Computed values

Task: estimate the r2SCAN result for monoclinic sodium lithium indium fluoride (NaLiInF5) (space group C2/c).
Answer: nearest-neighbour bond length d(Li–F) 1.84 Å, nearest-neighbour bond length d(In–F) 2.06 Å and nearest-neighbour bond length d(Na–F) 2.31 Å

Q: What does r2SCAN give for monoclinic Ba2Sr8Mg intermetallic (space group C2/m)?
A: The logarithmic volume derivative of the magnetic moment is 0.52 and the bulk modulus under hydrostatic loading is 11.8 GPa.

Task: estimate the r2SCAN result for tetragonal MgIrZn2 intermetallic (space group I4/mmm).
Answer: softest optical mode frequency at q = 0 (negative if unstable) 123.6 1/cm

Q: What does r2SCAN+rVV10 give for orthorhombic NO2F (space group Aea2)?
A: The theoretical bandgap is 5.1 eV.

Q: What does PBEsol give for Pd substituting for Ru in NdRu4Sb12 (space group Im-3) (12.5% Pd)?
A: The mean density of states in a window of roughly ±0.4 eV centred on E_F is 0.482 states/eV per atom, the spin polarisation near the Fermi level is 65.88 %, the total spin moment m_s of the cell is 6.158 Bohr magnetons and the largest on-site spin moment is 3.164 Bohr magnetons.

Q: What does anisotropic Eliashberg theory in r2SCAN give for CrB-type VB?
A: The superconducting transition temperature from anisotropic Eliashberg theory in r2SCAN, including any correction for spin-orbit coupling is 0.0 K.

Task: estimate the PBEsol result for a neutral Ti vacancy (site 2 of 2) in Cr3HfTi2N6 (space group P3m1) (48-atom cell).
Answer: mean density of states in a window of roughly ±0.4 eV centred on E_F 0.453 states/eV per atom, spin polarisation near the Fermi level 21.75 %, total spin moment m_s of the cell 27.09 Bohr magnetons and largest on-site spin moment 2.158 Bohr magnetons

Task: estimate the r2SCAN result for monoclinic barium bismuth oxide (Ba8Bi2O11) (space group Cm).
Answer: net spin moment 0.0 μ_B/atom